Q: What does DFT (r2SCAN) give for RuAl2 [I4/mmm]?
A: The net magnetic moment is 0.00 μB per formula unit.

Task: estimate the DFT (r2SCAN) result for MgAlGeN3 [P61].
Answer: net magnetic moment 0.00 μB per formula unit

Task: estimate the r²SCAN+rVV10 result for C40H28N2NiO6 [P-1].
Answer: net magnetic moment 2.00 μB per formula unit

Q: What does hybrid DFT (HSE06) give for Y₂HoCs₃Se₆ [C2/m, No. 12] (remark: another spin order may be lower)?
A: The net magnetic moment is 4.00 μB per formula unit.

Task: estimate the DFT (r2SCAN) result for Co₃Al₂GeO₈ [Imm2, No. 44] (remark: another spin order may be lower).
Answer: net magnetic moment 2.95 μB per formula unit

Task: estimate the DFT (r2SCAN) result for ZrFe₃CoP₂ [Amm2, No. 38].
Answer: net magnetic moment 8.23 μB per formula unit

Q: What does DFT (r2SCAN) give for MoMnRuZn [F4̄3m, No. 216] (remark: another spin order may be lower)?
A: The net magnetic moment is 3.51 μB per formula unit.

Q: What does r²SCAN+rVV10 give for Zn2Sn2SbAs3 [C2]?
A: The net magnetic moment is 0.00 μB per formula unit.

Task: estimate the DFT (r2SCAN) result for Ca₂Ir₃Ge₅ [C2/c, No. 15].
Answer: net magnetic moment 0.00 μB per formula unit

Task: estimate the DFT (r2SCAN) result for VGaF₃ [Pm3̄m, No. 221].
Answer: net magnetic moment 0.00 μB per formula unit

Task: estimate the HSEsol result for Hf₂N₂Po [C2/c, No. 15].
Answer: net magnetic moment 0.00 μB per formula unit

Task: estimate the DFT (r2SCAN) result for Ag₃PbF₆ [R3̄, No. 148].
Answer: net magnetic moment 0.00 μB per formula unit

Q: What does r²SCAN+U give for In₁₁W₁₂BO₄₈ [Cmm2, No. 35] (remark: the magnetic order is undecided)?
A: The net magnetic moment is 6.00 μB per formula unit.

Q: What does hybrid DFT (HSE06) give for Na₄Sr₂SiAs₄ [Cc, No. 9]?
A: The net magnetic moment is 0.00 μB per formula unit.

Task: estimate the DFT (r2SCAN) result for ζ-Ta₄C₃ [R3̄m, No. 166].
Answer: net magnetic moment 0.00 μB per formula unit

Q: What does DFT-PBEsol give for Ti₃Nb₃Pb₂ [R32, No. 155]?
A: The net magnetic moment is 0.28 μB per formula unit.

Q: What does DFT (r2SCAN) give for half-Heusler YPdSb?
A: The net magnetic moment is 0.00 μB per formula unit.

Q: What does HSE06+D3 give for Ag₂InGaSe₄ [I4̄, No. 82]?
A: The net magnetic moment is 0.00 μB per formula unit.

Task: estimate the DFT (r2SCAN) result for FeAuSn₂ [P3̄m1, No. 164].
Answer: net magnetic moment 0.00 μB per formula unit

Task: estimate the GAM result for FeCoPt [Cmcm, No. 63] (remark: another spin order may be lower).
Answer: net magnetic moment 5.17 μB per formula unit

Q: What does r²SCAN+rVV10 give for Ba2InO3I [P4/nmm]?
A: The net magnetic moment is 0.00 μB per formula unit.

Task: estimate the DFT (r2SCAN) result for Zr₂CrIr₂CuGa₂ [P4̄m2, No. 115] (remark: another spin order may be lower).
Answer: net magnetic moment 3.00 μB per formula unit

Task: estimate the DFT (r2SCAN) result for La₂Mo₃S₁₂ [P4̄2₁m, No. 113].
Answer: net magnetic moment 0.00 μB per formula unit

Q: What does DFT (r2SCAN) give for PdBi₃ [Im3̄, No. 204]?
A: The net magnetic moment is 0.00 μB per formula unit.

Q: What does DFT (r2SCAN) give for Ni₂Pd₃ [P4₁32, No. 213]?
A: The net magnetic moment is 2.63 μB per formula unit.

Q: What does DFT (r2SCAN) give for cubic perovskite sodium tantalate?
A: The net magnetic moment is 0.00 μB per formula unit.

Task: estimate the HLE16 result for Cs₂VMnF₆ [Fm3̄m, No. 225].
Answer: net magnetic moment 2.0 μB per formula unit

Q: What does DFT (r2SCAN) give for NaLaCr₂O₈ [I4̄, No. 82]?
A: The net magnetic moment is 0.00 μB per formula unit.

Q: What does HSE06+D3 give for HfGeO₃ [R3̄, No. 148]?
A: The net magnetic moment is 0.00 μB per formula unit.

Q: What does DFT (r2SCAN) give for NdIn₃(BO₃)₄ [R32, No. 155] (remark: 4f moments left out)?
A: The net magnetic moment is 0.00 μB per formula unit.

Task: estimate the r²SCAN+rVV10 result for magnesium scandium selenide [R3m, No. 160].
Answer: net magnetic moment 0.00 μB per formula unit

Q: What does DFT (r2SCAN) give for langasite-type La₃Zn₃Ge₂SbO₁₄?
A: The net magnetic moment is 0.00 μB per formula unit.